CrAgKCl6 [C2, #5] by HSE06 hybrid DFT -> theoretical least direct gap 1.55 eV